{"formula": "tetragonal LuAg₄", "sg": "I4/m", "xc": "r²SCAN", "Drude plasma frequency [eV]": 4.94, "root mean square (RMS) electron velocity on the Fermi surface [×10⁵ m/s]": 7.32, "ρ_0λ product [×10⁻¹⁶ Ω m²]": 16.0, "minimum plasma energy ħω_p [eV]": 4.89, "maximum Drude plasma frequency [eV]": 5.03, "ρλ product along the best axis [×10⁻¹⁶ Ω m²]": 14.7}
{"formula": "rhombohedral Mg₃WO₆", "sg": "R3̄", "case": "F substitutional on O, 18f site at (0.02, 0.2, 0.4)", "xc": "r²SCAN with HSE06 band edges", "remark": "further charges may be stable", "full width at half maximum of the emission band at 300 K for hole capture at charge 0 [eV]": 0.74}
{"formula": "orthorhombic NbNiTe₅", "sg": "Cmcm", "xc": "HSE06 + SOC", "intrinsic a-axis conductivity normalised by the relaxation time τ at 300 K [×10¹⁸ per Ω m s]": 330, "intrinsic a-axis conductivity normalised by the relaxation time τ at 600 K [×10¹⁸ per Ω m s]": 320, "intrinsic a-axis conductivity normalised by the relaxation time τ at 900 K [×10¹⁸ per Ω m s]": 320, "intrinsic electrical conductivity in the b direction divided by the relaxation time at 300 K [×10¹⁸ per Ω m s]": 27, "intrinsic electrical conductivity in the b direction divided by the relaxation time at 600 K [×10¹⁸ per Ω m s]": 28, "intrinsic electrical conductivity in the b direction divided by the relaxation time at 900 K [×10¹⁸ per Ω m s]": 29}
{"formula": "hexagonal YPtCu", "sg": "P6̄m2", "xc": "r²SCAN", "calculated E_gap with SO coupling [eV]": 0.00}
{"formula": "orthorhombic Y₂Co₅B₄", "sg": "Fmmm", "xc": "r²SCAN", "g(E_F) [per eV per atom]": 0.29}
{"formula": "GeSiS3", "sg": "P21/c", "case": "Ga on Ge's site", "xc": "r²SCAN+rVV10 with HSE06 band edges", "luminescence band width at 300 K for capture of an electron by the defect with charge 0 [eV]": 0.50}
{"formula": "orthorhombic WTiTe₄", "sg": "Cmm2", "xc": "HSE", "density of electronic states g(E) within roughly 0.2 eV on either side of the Fermi level [states/eV per atom]": 0.287}
{"formula": "orthorhombic CsTl₂AgI₄", "sg": "Cmcm", "xc": "r²SCAN+rVV10", "EFG tensor eigenvalue V_zz for Ag [×10²¹ V/m²]": -0.41, "asymmetry parameter of the electric field gradient at Ag": 0.62}
{"formula": "monoclinic HgIF", "sg": "P2₁/m", "xc": "r²SCAN+rVV10", "EFG tensor eigenvalue V_zz for I [×10²¹ V/m²]": -49.7, "asymmetry parameter of the electric field gradient at I": 0.12, "absolute value of the nuclear quadrupole coupling constant of iodine [MHz]": 827, "highest-frequency I NQR line [MHz]": 247, "EFG tensor eigenvalue V_zz for F [×10²¹ V/m²]": 6.26, "asymmetry parameter of the electric field gradient at F": 0.15}
{"formula": "Mg8SSe7", "sg": "P3m1", "case": "-3% biaxial strain in the (0001) plane", "xc": "HSE", "m_e* [m0]": 0.22}
{"formula": "tetragonal Zn₃Fe₂SiS₈", "sg": "P4̄", "xc": "r²SCAN", "atomic volume [Å³ per atom]": 20.3}
{"formula": "trigonal Rb₃P₂Cl₉", "sg": "P3̄m1", "xc": "r²SCAN+rVV10", "m_e* [m0]": 0.54}
{"formula": "monoclinic FeMnPtPd₂Ni₃", "sg": "Pm", "case": "at 6 GPa", "xc": "GGA-PBEsol", "unit cell dimension a [Å]": 4.507, "length of lattice vector b [Å]": 2.638, "unit cell dimension c [Å]": 8.476, "crystal density [g/cm3]": 11.66, "mean distance to the closest neighbouring atom [Å]": 2.520, "min. Fe–1NN distance [Å]": 2.544}
{"formula": "half-Heusler TiNiSn", "sg": "F-43m", "case": "(100) surface, ending in Ni over TiSn", "xc": "r²SCAN", "workfunction [eV]": 3.94}
{"formula": "hexagonal ScPtSi", "sg": "P6̄m2", "xc": "r²SCAN", "imaginary part of the interband dielectric function at 3 eV": 12, "imaginary part of the interband dielectric function at 5 eV": 11}
{"formula": "rhombohedral AlCr₂VS₆", "sg": "R3", "xc": "r²SCAN", "basal-plane hole effective mass [m0]": 2.5, "hole effective mass along [001] [m0]": 2.5}
{"formula": "KNbS6", "sg": "Cc", "xc": "r²SCAN shifted to the HSE06 gap", "zero-frequency electronic refractive index": 2.43, "ion-clamped dielectric constant": 5.89, "refractive index at a wavelength of 589 nm": 2.62, "Δn (long-wavelength limit)": 0.192, "optical anisotropy Δn (589 nm)": 0.232, "direct absorption onset at α = 1 μm⁻¹ [eV]": 2.68}
{"formula": "tetragonal YScZn₆", "sg": "P4/mmm", "xc": "r²SCAN", "crystal density [g/cm3]": 6.177, "mean distance to the closest neighbouring atom [Å]": 2.868, "unit cell dimension a [Å]": 4.173, "unit cell dimension c [Å]": 8.123, "mean distance d_avg of the 12 nearest atoms from the Zn site [Å]": 2.925}
{"formula": "orthorhombic PbHg₂Zn₃Se₆", "sg": "Pmm2", "xc": "Hartree-Fock", "median optical transition energy [eV]": 11.09}
{"formula": "brannerite CdV₂O₆", "xc": "r²SCAN", "EFG tensor eigenvalue V_zz for Cd [×10²¹ V/m²]": 5.96, "asymmetry parameter of the electric field gradient at Cd": 0.84, "EFG tensor eigenvalue V_zz for V [×10²¹ V/m²]": 4.82, "asymmetry parameter of the electric field gradient at V": 0.42, "absolute value of the nuclear quadrupole coupling constant of vanadium [MHz]": 6.06, "highest-frequency V NQR line [MHz]": 1.27}
{"formula": "rhombohedral ordered Cs₀.₆₂₅Rb₀.₃₇₅Cl", "sg": "R3̄m", "xc": "r²SCAN+rVV10", "DOS effective mass m_d* of the conduction band [m0]": 0.42, "effective density of states for electrons at T = 300 K [per cm³]": 6.9e+18, "energy separation between the two lowest conduction bands [eV]": 0.39, "effective mass (holes) [m0]": 2.4, "hole density-of-states effective mass [m0]": 14, "effective density of states in the valence band at 300 K [per cm³]": 1.3e+21}
{"formula": "rhombohedral AgSn₂TeS₃ (011̄5)", "sg": "R3̄m", "case": "terminated by half a plane of Sn, with 2 S beneath, from the bulk band edges", "xc": "r²SCAN+rVV10", "surface IP [eV]": 5.41}
{"formula": "CaY3Se4", "sg": "Cmmm", "xc": "r²SCAN", "volume-normalised absorption cross-section of a small spherical particle in water over 400–700 nm [μm²/μm³]": 39, "volume-normalised absorption cross-section of a small spherical particle in water over 700–1350 nm [μm²/μm³]": 13}
{"formula": "hexagonal CaIr₃Sn₂", "sg": "P6/mmm", "xc": "r²SCAN", "occupation n_5d per Ir atom": 8.3, "centre of gravity of the occupied Ir 5d states with respect to the Fermi energy [eV]": -2.44, "occupation n_5s per Sn atom": 1.4, "centre of gravity of the occupied Sn 5s states with respect to the Fermi energy [eV]": -8.52, "occupation n_5p per Sn atom": 2.8, "centre of gravity of the occupied Sn 5p states with respect to the Fermi energy [eV]": -4.09}